With SCAN, we obtain for PdZnP (#216) a unit cell volume of 186.5 Å³ and a number of formula units Z of 4.
With optB88-vdW, we obtain for S (I4/mmm) a unit cell volume of 91.44 Å³ and a number of atoms in the cell of 4.
Calculations on InRh2Sc (#225) with r²SCAN+SOC yield a unit cell volume (16 atoms) of 261.2 Å³ and a volume per atom of 16.32 Å³.
With SevenNet-l3i5 (machine-learned potential), we obtain for HfGeZr2Se8 (P-42m) a cell volume (Z = 1) of 287.5 Å³.
Calculations on Mo6MgCaS8 (#2) with r²SCAN+rVV10 yield a volume of the conventional unit cell (32 atoms) of 591.4 Å³.
Calculations on AlGaIn4Sb6 (#8) with DFT-PBEsol yield a cell volume V (Z = 2) of 784.6 Å³ and a volume per atom of 32.69 Å³.
With rSCAN, we obtain for fcc In a unit cell volume of 106.0 Å³ and a number of atoms in the cell of 4.
Calculations on CH3SnNO (#62) with r²SCAN+rVV10 yield a unit cell volume (Z = 4) of 375.3 Å³ and a volume per atom of 13.40 Å³.
With DFT-PBEsol, we obtain for Cr8BC3 (#89) a conventional cell volume (12 atoms) of 105.6 Å³.
Calculations on KEuGeS4 (P21) with r²SCAN+rVV10 yield a volume of the conventional unit cell (14 atoms) of 358.0 Å³.
Calculations on NiIrSi4 (#166) with r²SCAN+rVV10 yield a unit-cell volume (hexagonal axes, Z = 3) of 253.7 Å³ and a volume per atom of 14.09 Å³.
With DFT-r2SCAN, we obtain for Pd2CeAs2 (#139) a unit-cell volume of 192.1 Å³ and a number of atoms in the cell of 10.